DFT results

According to r2SCAN, NbZr3C4 (space group R-3m) has a shear modulus of 187 GPa, a Young's modulus E of 450 GPa, a Poisson's ratio ν of 0.20, a ρ of 6.85 g/cm3, a bulk modulus under hydrostatic loading of 250 GPa and a Ranganathan–Ostoja-Starzewski anisotropy index of 0.02. At the HSE06 level, AgCsC2 (space group P4/mmm) shows a computed bandgap energy of 3.4 eV. According to r2SCAN, PtRh2Cr (space group P4/mmm) (remark: metallic, and in good metals electrons carry most of the heat) has a Pugh's ductility index (B/G) of 1.70, a longitudinal sound velocity of 5.56 km s⁻¹, a S-wave velocity VS of 3.19 km s⁻¹, an average sound velocity of 3.54 km s⁻¹, a Debye temperature (ΘD) of 438 K and a κph,min of 1.1 W m⁻¹ K⁻¹. According to r2SCAN+rVV10, Pm-3n Nb3Sn(100) on Pm-3m YbIn(100) has a work of separation of 2.92 J/m^2, a d_min (film–substrate) of 2.82 angstrom and a work function of the film minus that of the substrate of -0.40 eV. According to r2SCAN+rVV10, AsTe2 (space group C2/m) has a mean Bader charge on arsenic atoms of 0.14 e and a mean Bader charge on tellurium atoms of -0.07 e. At the r2SCAN+U level, Cr4CoMgO8 (space group F-43m) shows a bandgap pressure coefficient αP of 1.7 meV/GPa, a computed V(dE_g/dV) of -0.33 eV, a computed slope of the minimum direct gap vs. ln(V/V0) of -0.31 eV, a normalized volume derivative of the magnetic moment, (V/M)(dM/dV) of 0.21 and a bulk modulus under hydrostatic loading of 192 GPa. At the r2SCAN level, Zn3Co2La (space group Pmma) shows a normalized volume derivative of the magnetic moment, (V/M)(dM/dV) of 1.22 and a bulk modulus under hydrostatic loading of 87.0 GPa. At the r2SCAN+rVV10 level, PaSc2Cs2S6 (space group C2/m) shows an energy above the ground-state hull of 9 meV/atom, a cohesive energy of 5.22 eV/atom, a ρ of 4.07 g/cm3 and a formation energy per atom including spin-orbit coupling of -2.007 eV/atom. According to PBEsol, ZrNiSi3 (space group Cmmm) (at 12 GPa) has a D(E) averaged from about 0.2 eV below to about 0.2 eV above EF of 0.205 states/eV per atom. According to r2SCAN+U, CoMn2TiO6 (space group R3) has a me* in the ab plane of 5.2 m_e and an effective electron mass in the c direction of 3.1 m_e. At the r2SCAN+rVV10 level, F-43m SiGe(110) on P-4m2 Ga2AsP(112) [zincblende (110)], fit 2 shows a work of separation of 2.46 J/m^2, a closest approach of atoms across the junction of 2.29 angstrom and an interface dipole of 0.25 eV. According to r2SCAN+U, V4O5F7 (space group P1) has a spacing between the uppermost valence band and the next one of like spin of 0.01 eV. At the PBEsol level, Ti2Sc2Ge2N (space group I4/mmm) shows a C33 of 246.1 GPa, a C44 of 48.97 GPa, a polycrystalline Poisson's ratio ν (Hill average) of 0.270, a vL (polycrystal) of 6.577 km s⁻¹, a polycrystalline shear wave velocity of 3.692 km s⁻¹ and a ΘD (elastic) of 485.0 K. At the r2SCAN level, GaCuSr2 (space group Amm2) shows a B0 of 32 GPa. According to r2SCAN+rVV10 shifted to the HSE06 gap, Hg3PaSe2Br6 (space group C2/m) has a computed absorption edge offset above Eg of 0.14 eV, a direct-transition absorption onset at α = 10 × 10⁴ cm⁻¹ of 0.85 eV, a direct optical absorption coefficient α at λ = 589 nm of 1.5 per μm and a η_max of an ideal 0.5 μm thick solar cell (direct transitions only) of 15.3 %. At the r2SCAN+rVV10 with HSE06 band edges level, NiAl(110) on top of ZnGeAs2(110) (remark: this method failed a lab check: a barrier's change between two metals on one substrate) shows an n-SBH of 0.37 eV and a p-SBH of 0.65 eV. According to r2SCAN, CsHg2N2O6 (space group P-1) has a computed bandgap energy of 0.0 eV. At the r2SCAN+rVV10 level, titanium niobium oxide glass (Ti0.68Nb0.32O2.16) (remark: a learned potential made the glass; this method failed its lab check; its conductivities tend to be low) shows an Allen–Feldman thermal conductivity κAF at T = 600 K of 1.21 W m⁻¹ K⁻¹. According to r2SCAN+rVV10, Al2Sr3P4 (space group Pnnm) has a mean force-constant self-term for Sr of 86 N/m, a mean force-constant self-term for Al of 142 N/m and a mean force-constant self-term for P of 127 N/m. According to r2SCAN, Al2ZrN3 (space group R3m) has a formation enthalpy of -1.7 eV/atom. According to r2SCAN, InTi2N (space group R3m) has an elastic modulus c11 of 284 GPa, an elastic modulus c12 of 63.6 GPa, an elastic modulus c13 of 97.5 GPa, an elastic modulus c33 of 270 GPa, an elastic modulus c44 of 95.1 GPa and an elastic modulus c14 of -8.8 GPa. According to r2SCAN, ordered Cs0.75Na0.25Sn (space group Cmcm) has an average atomic basin volume of cesium from Bader analysis of 44.7 Å^3, an average atomic basin volume of sodium from Bader analysis of 11.5 Å^3 and an average atomic basin volume of tin from Bader analysis of 51.1 Å^3. According to r2SCAN with HSE06 band edges, C_N in magnesium imide (space group P6/m) (Wyckoff site 6k, x = 0.08, y = 0.35, z = 0.5) has an E_ZPL (hole capture, initial charge -1) of 2.60 eV, a lattice relaxation energy for hole capture by the -1 charge state of 0.83 eV, an avg. phonon energy (h⁺ capture at q = -1) of 71 meV, a Huang–Rhys factor S (lower bound, hole capture, q = -1) of 11.6, a classical hole capture barrier from the configuration coordinate diagram (initial charge -1) of 0.95 eV and a PL band maximum ħω_max for radiative capture of a VBM hole in charge state -1 of 1.77 eV. According to r2SCAN+rVV10, Hf2ZrSe6 (space group C2/m) has a bandgap pressure coefficient αP of -122 meV/GPa, a computed V(dE_g/dV) of 3.29 eV, a computed slope of the minimum direct gap vs. ln(V/V0) of 2.67 eV and a bulk modulus under hydrostatic loading of 27.0 GPa.